Formula; Symmetry; System; Method; Remark; Result; observed
beta-HgS; F-43m; -; PBEsol; doubtful; "orientation-averaged linear thermal expansion coefficient α_L(300 K) 2.854 10⁻⁶/K; Grüneisen parameter at 300 K 0.338"; linear thermal expansion coefficient 7.7 10⁻⁶/K (zincblende, 300 K)
alpha-quartz BeF₂; P3₁21; -; PBEsol; doubtful; "orientation-averaged linear thermal expansion coefficient α_L(300 K) 30.01 10⁻⁶/K; c-axis coefficient of thermal expansion (CTE) at 300 K 29.11 10⁻⁶/K"; "BeF2 (amorphous): linear thermal expansion coefficient 6.8 10⁻⁶/K (300 to 500 K, glass, below Tg); BeF2 (amorphous, vitreous): linear thermal expansion coefficient 6.8 10⁻⁶/K (293 to 473 K)"
Sn3PbTe4; Pm-3m; -; PBEsol; doubtful; "orientation-averaged linear thermal expansion coefficient α_L(300 K) 19.59 10⁻⁶/K; Grüneisen parameter at 300 K 2.199"; -
rock-salt BaSe; Fm-3m; at 1.5 GPa; PBEsol; doubtful; orientation-averaged linear thermal expansion coefficient α_L(300 K) 11.47 10⁻⁶/K; -
cubic KI; Fm3̄m; under an applied pressure of 2 GPa; PBEsol; doubtful: the k-mesh, or the interpolation on it, may be too coarse; "orientation-averaged linear thermal expansion coefficient α_L(300 K) 23.15 10⁻⁶/K; Grüneisen parameter at 300 K 1.406"; "KI (Fm-3m) at ambient pressure: linear thermal expansion coefficient 42.6 10⁻⁶/K (313 K); KI (NaCl structure, Fm-3m) at ambient pressure: Grüneisen parameter 1.45 (298 K, thermal expansion data)"
face-centered cubic La; -; -; PBEsol; doubtful; "orientation-averaged linear thermal expansion coefficient α_L(300 K) 3.535 10⁻⁶/K; Grüneisen parameter at 300 K 0.223"; La (P63/mmc): linear thermal expansion coefficient 5.1 10⁻⁶/K (273 to 373 K), Grüneisen parameter 1 (approximate)